## beta-YF3-type YbF3
DFT (r2SCAN) results
number of 5d electrons per ytterbium atom in filled states: 0.9
centre of gravity of the occupied Yb 5d states with respect to the top of the valence band: -3.80 eV
number of 4f electrons per ytterbium atom in filled states: 13
centre of gravity of the occupied Yb 4f states with respect to the top of the valence band: -1.12 eV
number of 2p electrons per fluorine atom in filled states: 5.6
centre of gravity of the occupied F 2p states with respect to the top of the valence band: -2.90 eV

## MgSnSiO5 (space group C2/c)
hybrid DFT (HSE06) results
calculated smallest direct band-gap energy Eg,dir: 4.84 eV
calculated fundamental gap including spin–orbit effects: 4.84 eV
calculated lowest direct bandgap including spin-orbit interaction: 4.84 eV

## CdAmTiSbO7 (space group Imma)
DFT (r2SCAN) results
cell volume per atom: 12.4 Å³ per atom

## CaSiAs2S6 (space group P1)
DFT (r2SCAN) results
formation energy from the elements: -0.77 eV per atom

## YF3 (space group Pnma), Ta migration by the interstitial mechanism, orthorhombic, charge +5
hybrid DFT (HSE06) results
remark: The lowest form's or the saddle's largest moves, in the smaller cell and then in HSE06, add up to over 0.8 Å, so HSE06's value is less sure
migration barrier Em in the [0 1 0] direction: 1.58 eV

## Sr3Ru2O7 (space group Ccce)
DFT (r2SCAN) results
shear modulus G: 59 GPa

## BaCaN (space group R3m)
r2SCAN+rVV10 results
formation energy from the elements: -0.73 eV per atom

## Th6Sb3AsP2 (space group C2/m)
r2SCAN+rVV10 results
N_6d(EF) of Th in states/(eV·Th atom): 0.45
N_5f(EF) of Th in states/(eV·Th atom): 0.22
N_5s(EF) of Sb in states/(eV·Sb atom): 0.002
N_5p(EF) of Sb in states/(eV·Sb atom): 0.078
N_4s(EF) of As in states/(eV·As atom): 0.003
N_4p(EF) of As in states/(eV·As atom): 0.047

## DyCr4Al8(110) surface (space group I4/mmm), 2 Al termination above 2 Al and DyCr2
DFT (r2SCAN) results
work function: 4.55 eV

## chalcopyrite CuGaTe2 (space group I-42d), +1.5% uniaxial strain along [100]
TASK results
conduction-band effective mass: 0.11 m₀

## SrLa2Ni4Ga2 (space group C2/m)
DFT (r2SCAN) results
elastic stiffness constant C46: 7.5 GPa

## Au2AlGaGe2Se8 (space group C2)
PET-MAD-S 1.6 (machine-learned potential) results
bulk modulus: 40 GPa

## Cu3O2Cl2 (space group P-1)
r2SCAN+rVV10 results
energy above hull (E_hull): 60 meV per atom
cohesive energy: 3.70 eV per atom
mass density: 4.73 g cm⁻³

## MgAs4 (space group P2_1/c)
r2SCAN shifted to the HSE06 gap results
calculated absorption edge offset above Eg: 0.57 eV
E_onset (direct absorption, α = 10/μm): 1.99 eV
direct absorption coefficient at 589 nm: 11 per μm
ideal PCE at 0.5 μm absorber thickness (direct transitions only): 15.3 %

## Ag2HgGeTe4 (space group I-42m)
PET-OMAD-S (machine-learned potential) results
lowest zone-centre optic mode frequency (negative when imaginary): 22.93 cm⁻¹
average κL at 300 K: 0.747 W/m-K
300 K lattice thermal conductivity (LTC) transverse to the c axis: 0.759 W/m-K
c-axis component of the lattice thermal conductivity tensor at 300 K: 0.725 W/m-K
orientation-averaged phonon thermal conductivity at 300 K for isotopically pure material: 0.751 W/m-K

## Ca6TeSe5 (space group C2/m), at 600 K
r2SCAN+rVV10 results
a-axis lattice thermal conductivity of a single 100 nm grain: 2.7 W/m-K
intragrain lattice thermal conductivity along b for a grain size of 100 nm: 2.5 W/m-K
intragrain lattice thermal conductivity along c for a grain size of 100 nm: 2.8 W/m-K

## CdAl4As4Se(11-20) surface (space group R3m), film 4.0 angstroms in thickness
DFT-LDA results
surface IP: 5.88 eV

## Sc3IrO6 (space group R-3), interstitial Ir
r2SCAN, against HSE06's band edges results
donor ionization energy: 3.01 eV
defect acceptor level above the valence band edge: 1.46 eV
min(ET − EV, EC − ET) for the deepest defect level: 1.46 eV

## Ge4C (space group C2/m)
GFN1-xTB (tight binding) results
Voigt–Reuss–Hill shear modulus: 35.34 GPa
VRH-averaged elastic modulus E: 93.42 GPa
polycrystalline Poisson's ratio ν (Hill average): 0.322
empirically predicted hardness HV: 5.336 GPa
aggregate compressional wave velocity VP: 5.080 km s⁻¹
vt (polycrystal): 2.605 km s⁻¹

## Hf2Pd6Au (space group C2/m)
DFT (r2SCAN) results
lightness (L*): 76
CIELAB a*: 0.00
color parameter b*: 0.00
chroma C*: 0.00

## ScZr2Si2 (space group P4/mbm)
DFT (r2SCAN) results
logarithmic volume derivative of the magnetic moment: 0.87
bulk modulus (K): 125 GPa

## SrAg2ZnSn (space group Imm2)
DFT (r2SCAN) results
N_4d(EF) of Sr in states/(eV·Sr atom): 0.40
N_4d(EF) of Ag in states/(eV·Ag atom): 0.041
N_3d(EF) of Zn in states/(eV·Zn atom): 0.007
N_5s(EF) of Sn in states/(eV·Sn atom): 0.034
N_5p(EF) of Sn in states/(eV·Sn atom): 0.49

## Sc4HfN4 (space group R-3m)
DFT (r2SCAN) results
mass density: 5.91 g cm⁻³
E_compound − E_competing phases: 47 meV per atom
cohesive energy: 6.53 eV per atom
N(EF): 0.36 per eV per atom

## Ra3ZnNb2O9 (space group P-3m1)
DFT (r2SCAN) results
magnitude of the Nb quadrupole coupling constant: 6.69 MHz
highest pure quadrupole resonance frequency of niobium: 1.12 MHz

## Y3IrSe2 (space group Fddd), 193Ir Mössbauer effect
DFT (r2SCAN) results
Ir isomer shift δ (vs. Ir metal): 3.33 mm/s

## C2/m CuAl(001) on I4/mmm Bi2O2Se(103)
r2SCAN+rVV10 results
remark: this method failed a lab check: work of separation
work of separation W_sep: 1.46 J/m^2

## FrInSe (space group Cmcm)
r2SCAN+rVV10 results
N(EF) including spin-orbit coupling: 0.02 per eV per atom

## Mg7Al22O40 (space group Cm)
DFT (r2SCAN) results
bulk modulus: 203 GPa

## ThRh4B4 (space group P4_2/nmc)
DFT (r2SCAN) results
lightness (L*): 75
CIELAB a*: 0.00
color parameter b*: 1
chroma C*: 1

## LaCrCoSi2 (space group P4/nmm), (103) surface
DFT (PBEsol) results
surface energy: 1.60 J/m^2

## RbNaAgP (space group P2_1/m)
r2SCAN+rVV10 results
hole effective mass along b: 0.81 m₀
effective hole mass along a direction 5° from the a axis: 1.4 m₀
effective hole mass along a direction tilted 5° from the normal to the a–b plane: 5.2 m₀

## Rb2H7P3O9 (space group P-1), electrons
HSE06 + SOC results
S (600 K, doping 1e+18 cm⁻³): -658 uV/K
S (600 K, doping 1e+19 cm⁻³): -460 uV/K
S (600 K, doping 1e+20 cm⁻³): -264 uV/K
S (600 K, doping 1e+21 cm⁻³): -74 uV/K